Task: estimate the MACE-MPA-0 (machine-learned potential) result for La2CuAl (P4/mmm).
Answer: conventional cell volume (Z = 1) 103.0 Å³